DFT results

We ran RPBE on rock-salt TiN [Fm-3m] and found that its unit-cell volume is 78.22 Å³ and its number of atoms in the cell is 8. We ran r²SCAN on HMo9 [I-4m2, #119] and found that its unit-cell volume (Z = 2) is 287.4 Å³ and its volume per atom is 14.37 Å³. When rock-salt ScC [Fm-3m] is calculated with SevenNet-l3i5 (machine-learned potential), the unit-cell volume (Z = 4) is 102.6 Å³ and the volume per atom is 12.83 Å³. We ran PET-OMat-S (machine-learned potential) on InTi3 [I4/mmm, #139] and found that its conventional cell volume is 145.3 Å³ and its number of atoms in the cell is 8. When MgSe4SnSr [Fdd2, #43] is calculated with PBEsol, the unit cell volume (Z = 32) is 6294 Å³. We ran r2SCAN+rVV10 on B2BeC2 [Pmmn, #59] and found that its unit cell volume (Z = 4) is 155.0 Å³. We ran PBE on Er2CoC4 [Ibam] and found that its conventional cell volume (28 atoms) is 353.1 Å³ and its volume per atom is 12.61 Å³. We ran r²SCAN on gallium tantalate [I41md, #109] and found that its unit cell volume (24 atoms) is 260.4 Å³ and its volume per atom is 10.85 Å³. We ran r2SCAN+rVV10 on BaCoSi2 [Pmmn, #59] and found that its cell volume V is 159.9 Å³, its number of atoms in the cell is 8 and its volume per atom is 19.98 Å³. When Cs2HfTe3 [P21/c, #14] is calculated with r2SCAN+rVV10, the unit cell volume (Z = 4) is 975.4 Å³ and the volume per atom is 40.64 Å³. We ran PET-OMat-S (machine-learned potential) on sodium bismuth sulfide [I41/amd, #141] and found that its unit-cell volume is 396.2 Å³ and its number of formula units Z is 4. When AlMoTc2 [Fm-3m, #225] is calculated with r²SCAN, the cell volume is 231.5 Å³ and the number of formula units Z is 4.